| Formula | Space group | Method | Effective electron mass m*_e (∥ [011]) [mₑ] | m_e* at 3° from the (100) plane normal [mₑ] |
|---|---|---|---|---|
| Pr2(C2O4)(HPO3)2·4H2O | P-1 | r2SCAN | 8.4 | 49 |